Simulation summary

Ti4CN3 [Cmmm], double counting: following, bands: r2scan, kelvin: 600, wavelength: 5000
functional: r2SCAN+DMFT at 600 K with no U on the anions, paramagnetic, from the conductivity under 0.5 eV
plasma energy of the conductivity under 0.5 eV by DMFT: 6.32 eV